Calculated properties

According to r²SCAN+rVV10, C$_{13}$H$_{14}$BrNO (#4) has a ΔH$_{f}$ of -0.10 eV per atom.
According to r²SCAN, Ho$_{2}$Co$_{2}$Al (#71) has an elastic stiffness C11 of 142 GPa, an elastic stiffness C12 of 73.2 GPa, an elastic stiffness C13 of 79.4 GPa, an elastic stiffness C22 of 166 GPa, an elastic stiffness C23 of 50.4 GPa and an elastic stiffness C33 of 105 GPa.